Crystal, Space group, Case, Method, Remark, Result
NiPtRh2, P4/mmm, -, r²SCAN, -, states at the Fermi level 1.03 per eV per atom
Bi4Te5S, Cm, -, r²SCAN+rVV10, with spin-orbit coupling, energy above competing phases 31 meV/atom
silicon, -, (Ga_Si + Vac_Si) complex, r²SCAN, -, binding energy (positive if they attract) (Ga_Si(-1) + v_Si(+2) → Ga_Si–v_Si(+1)) 1.48 eV; binding energy (positive if they attract) (Ga_Si(-1) + v_Si(+1) → Ga_Si–v_Si(0)) 1.25 eV; binding energy (positive if they attract) (Ga_Si(-1) + v_Si(0) → Ga_Si–v_Si(-1)) 0.87 eV
Mg3Te2Se, Cc, -, r²SCAN+rVV10 and r²SCAN, signs depend on the cell's orientation, piezoelectric stress coefficient (e11) 0.14 C/m²; piezoelectric stress coefficient (e12) -0.15 C/m²; piezoelectric stress coefficient (e13) -0.01 C/m²; piezoelectric stress coefficient (e15) 0.10 C/m²; piezoelectric stress coefficient (e24) 0.11 C/m²; piezoelectric stress coefficient (e26) -0.15 C/m²
In2O6VZn, P1, -, r²SCAN+U shifted to the HSE06 gap, -, refractive index at long wavelengths 2.10; electronic permittivity 4.42; refractive index at 589 nm 2.17; birefringence at long wavelengths 0.131; birefringence at 589 nm 0.149; Abbe number 19
Fe2Rh, P-3m1, -, r²SCAN + SOC, -, magnetic anisotropy constant -0.15 MJ/m³; magnetic anisotropy energy -0.018 meV per magnetic atom; spin magnetisation 2.11 T
film of KTaO3 (110) on KNbO3 (010), -, -, r²SCAN+rVV10, -, work of separation 2.67 J/m²; shortest distance across 2.07 Å; interface dipole 0.152 eV
film of TiW (110) [bcc (110)] on KErTe2 (10-14), -, -, r²SCAN+rVV10, this method failed a lab check: work of separation, work of separation 1.50 J/m²
S3Se4Te2Y6, P1, -, MACE-MPA-0+D3(BJ) (machine-learned potential), -, shear modulus (Hill average) 13.34 GPa; Young's modulus (Hill average) 34.47 GPa; highest zone-centre vibration of the computed cell 270.8 cm⁻¹; energy of mixing from Y2SSe2 and Y2STe2 in the R3m structure 10.28 meV/atom; Poisson's ratio (Hill average) 0.292
GeIn2Te4, P21/m, -, r²SCAN+rVV10, -, magnetic moment 0.00 μB/atom
AuBaSi, Pmma, on the lattice of SrAuSi, LDA, -, calculated band gap 0.00 eV
BBr2O3RbZn2, R32, -, r²SCAN, -, strongest infrared line 1257 cm-1; strongest infrared line's intensity 2830 km/mol; total infrared intensity 4143 km/mol; highest polar longitudinal frequency 1310 cm-1